DFT (r2SCAN) gives trigonal N<sub>3</sub>Sc<sub>2</sub>Zr (space group P-3m1) (spin-orbit: if heavy) a logarithmic mean energy of the phonons that couple in r2SCAN, with any correction for spin-orbit coupling of 40.9 meV, a London penetration depth without defects in r2SCAN, with any correction for spin-orbit coupling of 47 nm, a coherence length without defects in r2SCAN, with any correction for spin-orbit coupling of 1411 nm, a product of λ and the phonons' mean square energy in r2SCAN, with any correction for spin-orbit coupling of 857 meV² and a depairing current density without defects of 3.2 MA/cm².